First-principles data

Within DFT (r2SCAN), orthorhombic Ti2Nb3Ge3 in #63 is found to have a unit cell volume (32 atoms) of 521.3 Å³.
Within DFT (r2SCAN), trigonal Al2SeO6 in #162 is found to have a unit cell volume of 76.77 Å³ and a number of atoms in the cell of 9.
Within DFT (r2SCAN), Hf6PtSb2 in P-62m is found to have a unit cell volume of 190.5 Å³, a number of atoms in the cell of 9 and a volume per atom of 21.17 Å³.
tetragonal Ba4OF6 in #137 was studied in DFT (r2SCAN), where its unit cell volume equals 473.7 Å³ and its number of atoms in the cell equals 22.
Within DFT (r2SCAN), stannite CuZn2GaSe4 is found to have a unit cell volume (16 atoms) of 356.3 Å³.
Within DFT (PBEsol), monoclinic Cu2Au3Sn in #12 is found to have a unit cell volume of 193.8 Å³ and a number of formula units Z of 2.
Within DFT (r2SCAN), orthorhombic Y3Ga3Si2 in #63 is found to have a unit cell volume of 666.6 Å³ and a number of atoms in the cell of 32.
Within r2SCAN+rVV10, monoclinic Au4MnCu in #10 is found to have a unit cell volume (6 atoms) of 95.69 Å³.
Within r2SCAN+SOC, rhombohedral LaAgNiZn in #160 is found to have a unit cell volume (hexagonal axes, Z = 3) of 243.5 Å³.
Within DFT (PBEsol), cubic Sr2HgOsO6 in #225 is found to have a unit cell volume of 571.6 Å³ and a number of atoms in the cell of 40.
monoclinic SnHg5S3Te3 in #8 was studied in DFT (PBEsol), where its unit cell volume equals 586.0 Å³, its number of atoms in the cell equals 24 and its volume per atom equals 24.42 Å³.
orthorhombic NbTa5 in #65 was studied in DFT (r2SCAN), where its unit cell volume equals 216.6 Å³ and its number of atoms in the cell equals 12.
Fr2CoSiO4 in Cmc21 was studied in r2SCAN+U, where its unit cell volume equals 625.9 Å³ and its number of formula units Z equals 4.
cubic nickel selenide (NiSe) in #216 was studied in AM05, where its unit cell volume equals 148.6 Å³ and its number of atoms in the cell equals 8.
CdZnO2 in R3m was studied in CHGNet 0.3.0 (machine-learned potential), where its unit cell volume (hexagonal axes) equals 175.9 Å³, its number of atoms in the cell equals 12 and its volume per atom equals 14.66 Å³.
rhombohedral Ba2CaB2O6 in #166 was studied in DFT (PBEsol), where its unit cell volume (hexagonal axes, Z = 3) equals 447.3 Å³.
Within DFT (r2SCAN), CuPb2P3 in Imm2 is found to have a unit cell volume of 293.9 Å³, a number of atoms in the cell of 12 and a volume per atom of 24.49 Å³.
trigonal VTa4NbC6 in #164 was studied in PET-OMAD-S (machine-learned potential), where its unit cell volume (12 atoms) equals 127.2 Å³ and its volume per atom equals 10.60 Å³.
tetragonal CrCo2PdN in #123 was studied in DFT (r2SCAN), where its unit cell volume equals 56.63 Å³ and its number of formula units Z equals 1.
defect chalcopyrite CdAl2S4 in I-4 was studied in r2SCANh, where its unit cell volume (14 atoms) equals 317.2 Å³ and its volume per atom equals 22.66 Å³.
Within r2SCAN+rVV10, cubic Ti3ZnO in #221 is found to have a unit cell volume of 67.75 Å³ and a number of formula units Z of 1.
Within DFT (r2SCAN), BaCa(O2)2 in P4/mmm is found to have a unit cell volume of 87.66 Å³ and a number of formula units Z of 1.
triclinic InHS in #2 was studied in MACE-MPA-0+D3(BJ) (machine-learned potential) (remark: doubtful: it relaxed to a cell whose proportions differ from the given one's by over 8%), where its unit cell volume equals 145.1 Å³ and its number of formula units Z equals 2.
PbSi7 in R3m was studied in GFN1-xTB (tight binding), where its unit cell volume (hexagonal axes) equals 578.9 Å³ and its number of atoms in the cell equals 24.